Simulation summary

According to HSE06, MgIn2SnN4 in I-42m has a unit cell volume (16 atoms) of 234.8 Å³.
According to r²SCAN, ScVO$_4$ (scandium vanadate) in P2/c has a unit cell volume (12 atoms) of 122.4 Å³.
At the PBE level, TaWMo$_2$ in Fm$\bar{3}$m shows a volume of the unit cell of 261.6 Å³ and a number of atoms in the cell of 16.
According to HISS, NiPdAuZn$_3$ in I4/mmm has a cell volume of 331.4 Å³ and a number of formula units Z of 4.
According to PBE, RbCuSe in F$\bar{4}$3m has a volume of the unit cell (12 atoms) of 360.9 Å³ and a volume per atom of 30.07 Å³.
At the LDA level, Y2Sc in Cmcm shows a unit cell volume (Z = 4) of 327.3 Å³.
According to SCAN+rVV10, Mg$_3$ZnSe$_3$Te in Pm has a unit-cell volume of 212.6 Å³ and a number of formula units Z of 1.
At the PET-OMat-S (machine-learned potential) level, Ga$_2$PN in P$\bar{4}$m2 shows a unit-cell volume (4 atoms) of 63.87 Å³ and a volume per atom of 15.97 Å³.
At the r²SCAN level, CaZrSe3 in P2/m shows a unit cell volume (20 atoms) of 565.6 Å³ and a volume per atom of 28.28 Å³.
At the PBEsol level, Al3PAs2 in Imm2 shows a conventional cell volume of 264.4 Å³ and a number of atoms in the cell of 12.
At the MACE-MPA-0 (machine-learned potential) level, Dy2SbO2 in I4/mmm shows a unit cell volume (Z = 2) of 198.1 Å³ and a volume per atom of 19.81 Å³.
According to r2SCAN+rVV10, Cr2TaS6 in C2/m has a volume of the unit cell of 344.3 Å³ and a number of atoms in the cell of 18.
At the r²SCAN level, PaNiP in P$\bar{6}$m2 shows a unit-cell volume of 50.16 Å³ and a number of atoms in the cell of 3.
At the rev-vdW-DF2 level, HfSi$_3$C$_2$Ge$_2$ in P3m1 shows a unit cell volume of 123.4 Å³, a number of atoms in the cell of 8 and a volume per atom of 15.42 Å³.
At the r²SCAN level, Sr4HfTiZr2O12 in P4/m shows a unit cell volume (20 atoms) of 267.1 Å³.
According to r²SCAN, spinel CdRh$_2$O$_4$ has a unit cell volume of 680.4 Å³ and a number of formula units Z of 8.
According to r2SCAN+U, Cu$_4$BeO$_5$ in I$\bar{4}$m2 has a unit cell volume (Z = 2) of 198.6 Å³ and a volume per atom of 9.930 Å³.
At the r2SCAN+U level, alpha-AgVO3 in C2/c shows a volume of the unit cell of 578.0 Å³ and a number of formula units Z of 8.
At the PBEsol level, RbKI$_2$O$_6$ in Pm shows a cell volume of 175.4 Å³ and a number of formula units Z of 1.
According to r²SCAN, Ti3CN2 in P-3m1 has a unit cell volume (6 atoms) of 58.14 Å³.
According to HSE06, LiLa$_2$TaO$_6$ in P2$_1$/c has a cell volume (Z = 2) of 259.2 Å³ and a volume per atom of 12.96 Å³.
At the HSE06 level, Sr$_3$Ag$_2$Mg$_2$P$_4$ in P$\bar{3}$m1 shows a unit cell volume (Z = 1) of 257.1 Å³.
At the SevenNet-0 (machine-learned potential) level, CaZn$_5$O$_6$ in R3 shows a unit-cell volume (hexagonal axes, 36 atoms) of 473.0 Å³.
According to PET-OMat-S (machine-learned potential), In2Sn5 in R-3m has a unit cell volume (hexagonal axes, 21 atoms) of 594.1 Å³.
According to PET-OMat-S+D3(BJ) (machine-learned potential), Zn4TeSe3 in P-43m has a volume of the unit cell (8 atoms) of 192.2 Å³ and a volume per atom of 24.03 Å³.
According to PBEsol, Mn$_2$WCo$_3$Pt$_3$Ni$_3$ in P$\bar{1}$ has a cell volume (Z = 1) of 147.1 Å³.
According to PBEsol, Zn2Hg2SeTe3 in Cm (remark: doubtful: it relaxed to a cell whose proportions differ from the given one's by over 8%) has a unit cell volume of 475.9 Å³, a number of atoms in the cell of 16 and a volume per atom of 29.74 Å³.
At the r²SCAN level, Ge (germanium) in Ia$\bar{3}$ shows a cell volume V of 338.2 Å³ and a number of atoms in the cell of 16.
At the r2SCAN+rVV10 level, Nb8Fe in Fmmm shows a unit cell volume (36 atoms) of 610.3 Å³.
According to GFN1-xTB (tight binding), GeSi$_3$ in P3m1 has a unit cell volume of 90.22 Å³ and a number of formula units Z of 1.
At the r2SCAN+D3(BJ) level, MgZrGa6 in P4/mmm shows a cell volume V (8 atoms) of 134.8 Å³.
At the r2SCAN+rVV10 level, RbNa$_5$P$_2$ in Immm shows a volume of the conventional unit cell (16 atoms) of 473.9 Å³.